Crystal & Space group & Functional & Result \\
\hline
ZrRhAs & #216 & PET-OMat-S (machine-learned potential) & cell volume V 227.3 Å³; number of formula units Z 4 \\
Nb₄VRu & #123 & PET-OMat-S (machine-learned potential) & volume of the unit cell (6 atoms) 100.7 Å³; volume per atom 16.78 Å³ \\
Zn6S2Te3Se & P1 & HISS & unit cell volume (12 atoms) 291.3 Å³ \\
ZrNbW₄ & #216 & r²SCAN & volume of the conventional unit cell 430.8 Å³; number of formula units Z 4 \\
SiSe & #36 & r2SCAN+D3(BJ) & cell volume (Z = 4) 194.7 Å³ \\
CdHgS₂ & #115 & PET-OMAD-S (machine-learned potential) & unit cell volume 100.0 Å³; number of formula units Z 1 \\
InOCl & Pmmn & SevenNet-0+D3(BJ) (machine-learned potential) & unit cell volume (Z = 2) 119.6 Å³ \\
Al₄B₄N₄AsP₃ & #187 & LDA & unit cell volume (16 atoms) 227.6 Å³; volume per atom 14.23 Å³ \\
In₂GaAl₃P₆ & #115 & r²SCAN & volume of the unit cell (12 atoms) 265.2 Å³; volume per atom 22.10 Å³ \\
Rb₃BiF₆ & #146 & vdW-DF-cx & volume of the unit cell (hexagonal axes) 645.7 Å³; number of atoms in the cell 30 \\
SrMgZrVO₆ & #216 & PET-OMat-S (machine-learned potential) & volume of the conventional unit cell (40 atoms) 510.6 Å³ \\
Zn₃STe₂ & #44 & Stillinger-Weber (force field) & unit cell volume 305.0 Å³; number of atoms in the cell 12 \\